Calculated properties

Task: estimate the LDA result for MgSi2O4 in Imma.
Answer: unit cell volume 288.6 Å³ and number of formula units Z 4

Q: What does PET-OMAD-S (machine-learned potential) give for TiAgCu2 in Fm-3m?
A: The unit cell volume (16 atoms) is 219.9 Å³.

Task: estimate the MACE-MPA-0 (machine-learned potential) result for Zn2Cd2S3Se in Pmm2.
Answer: unit cell volume 191.4 Å³ and number of formula units Z 1

Task: estimate the optB88-vdW result for BaCuInSn2 in Imm2.
Answer: cell volume V (10 atoms) 271.9 Å³